1. Sc6WO12 (R-3), electrons: HSE06 + spin-orbit coupling (remark: The electrons are so heavy that they may hop rather than move in bands, which the calculation assumes) Seebeck coefficient at 600 K (doping 1e+18 per cm³) -789 μV/K, Seebeck coefficient at 600 K (doping 1e+19 per cm³) -590 μV/K, Seebeck coefficient at 600 K (doping 1e+20 per cm³) -392 μV/K, Seebeck coefficient at 600 K (doping 1e+21 per cm³) -189 μV/K
2. scheelite-type BaWO4 (I41/a): HSEsol theoretical least direct gap 6.45 eV
3. Bi8Te3 (No. 166), temperature: 300: Boltzmann equation in PET-OMAD, on a structure that the potential relaxed and DFT didn't (remark: without scattering by electrons; metallic, and in good metals electrons carry most of the heat; the lattice part leaves out scattering by electrons, so may be too high) mean lattice thermal conductivity at 300 K by the Boltzmann equation in a learned potential 1.36 W/(m K), lattice thermal conductivity in its best direction at 300 K by the Boltzmann equation in a learned potential 1.40 W/(m K), lattice thermal conductivity in its worst direction at 300 K by the Boltzmann equation in a learned potential 1.27 W/(m K), ratio of the best direction's lattice thermal conductivity to the worst's at 300 K by the Boltzmann equation in a learned potential 1.10, mean lattice thermal conductivity with one isotope of each element at 300 K by the Boltzmann equation in a learned potential 1.36 W/(m K), lattice thermal conductivity along a at 300 K by the Boltzmann equation in a learned potential 1.40 W/(m K)
4. LiCa2CeTe4 (No. 10): r²SCAN+rVV10 volume 31.6 Å³/atom
5. Ti(SeO3)2 (No. 146): r²SCAN + spin-orbit coupling valence spin splitting 0.00 meV, conduction spin splitting 14 meV, conduction spin splitting coefficient α 0.08 eV Å
6. Sr2SnS4 (Ama2): r²SCAN+rVV10 bulk over shear modulus 1.94, longitudinal sound speed 4.12 km/s, transverse sound speed 2.28 km/s, mean sound speed 2.54 km/s, Debye temperature 253 K, minimum lattice thermal conductivity 0.54 W/(m K)
7. Rb2NaHoF6 (No. 87): DFT-r2SCAN mean on site force constant (Rb) 31 N/m, mean on site force constant (Na) 71 N/m, mean on site force constant (Ho) 329 N/m, mean on site force constant (F) 83 N/m
8. a-In2O3–ZnO–SnO2 (53.8 mol% In2O3, 30.8 mol% ZnO, 15.4 mol% SnO2): r²SCAN+rVV10 (remark: a learned potential made the glass) harmonic heat capacity (100 K) 0.173 J/(g K), harmonic heat capacity (150 K) 0.250 J/(g K), harmonic heat capacity (200 K) 0.307 J/(g K), harmonic heat capacity (250 K) 0.349 J/(g K), harmonic heat capacity (300 K) 0.378 J/(g K), harmonic heat capacity (400 K) 0.414 J/(g K)
9. Mn5(PO4)2(P2O7)2 (No. 14): DFT-HSE06 theoretical gap of one spin 5.32 eV
10. CaRhB4 (No. 65): DFT-r2SCAN plasma frequency 2.90 eV, rms Fermi velocity 5.15 ×10⁵ m/s, resistivity times mean free path 31.5 ×10⁻¹⁶ Ω m², lowest plasma frequency 2.69 eV, highest plasma frequency 3.18 eV, resistivity times mean free path along best axis 26.8 ×10⁻¹⁶ Ω m²
11. AgCuZnGeTe4(112) slab (No. 82): DFT-r2SCAN surface energy 0.36 J/m2
12. La2AuAl7 (No. 115): DFT-r2SCAN interband ε2 (3 eV) 18, interband ε2 (5 eV) 7.2
13. BiInO2 (No. 166): DFT-r2SCAN nearest neighbours (In–O) 2.21 Å, nearest neighbours (Bi–O) 2.38 Å
14. SrCaCuAu (No. 38): DFT-r2SCAN electrons per atom (filled shells, Cu 3d) 9.9, band centre from the Fermi level (filled shells, Cu 3d) -2.81 eV, electrons per atom (filled shells, Au 5d) 9.8, band centre from the Fermi level (filled shells, Au 5d) -5.01 eV
15. CePt3Si (No. 99): DFT-r2SCAN nearest neighbours (Pt–Si) 2.30 Å, nearest neighbours (Ce–Pt) 2.99 Å
16. CaGeTe2 (No. 123): r²SCAN+rVV10 formation energy -0.92 eV/atom